First-principles data

compound & symmetry & lab value & theory & remark & enthalpy of formation [eV/atom] \\
\hline
WOsGe & F$\bar{4}$3m, cubic & - & HSE06 & - & -0.02 \\
Sc$_{2}$Zn & I4/mmm, tetragonal & - & PET-OMat-S (machine-learned potential) & - & -0.23 \\
Rh$_{7}$Al & Fm$\bar{3}$m, cubic & - & HSE06 & doubtful: it includes the strain energy of another functional's geometry & -0.33 \\
Ti$_{2}$Ru$_{8}$AlSi$_{5}$ & P4/mmm, tetragonal & - & r2SCAN & - & -0.83 \\
LaAgSb & P6$_{3}$/mmc, hexagonal & - & r²SCAN+rVV10 & - & -0.92 \\
indium nitride & - & formation enthalpy -19.3 kJ/mol, or -0.1 eV/atom (wurtzite) & PBE+D3 & - & 0.04 \\
MgHgS2 & Pmmn & - & PBEsol & - & -0.71 \\
Rb$_{2}$UPuO$_{6}$ & Fm$\bar{3}$m, cubic & - & r²SCAN+U & - & -3.00 \\
VMoRh6 & P-6m2 & - & r2SCAN & - & -0.34 \\
WMoS$_{4}$ & Pm, monoclinic & - & HSE06+D3 & - & -0.94 \\
LaPt$_{4}$Au$_{8}$ & I4/mmm, tetragonal & - & HSE06 & - & -0.31 \\
Zn$_{2}$Sn$_{2}$AsP$_{2}$Sb & P1, triclinic & - & r2SCAN & - & -0.20 \\